Calculated properties

Crystal, Symmetry, Theory, Result
monoclinic double perovskite TaDySr2O6, -, DFT-HSE06, conventional cell volume (Z = 2) 281.2 Å³
LiAuSe, Fddd, r²SCAN+rVV10, conventional cell volume (48 atoms) 1008 Å³
Cr5AgS8, P21/m, DFT-r2SCAN, conventional cell volume 511.0 Å³; number of atoms in the cell 28; volume per atom 18.25 Å³
CuCaO2, P4/mmm, PBE+D4, conventional cell volume (Z = 1) 47.77 Å³